trigonal Zr2Te2Se (space group P-3m1) was studied in r2SCAN+rVV10, where its principal component of the electric field gradient at the selenium site equals -2.45 ×10²¹ V/m² and its EFG asymmetry (Se) equals 0.00.